DFT results

* HfZr₂Ti₃Nb₃Ga₃ [Cmm2]: DFT-r2SCAN unit cell volume (24 atoms) 433.2 Å³
* La₂Co₃ [Cmce]: DFT-r2SCAN unit cell volume 399.6 Å³, number of atoms in the cell 20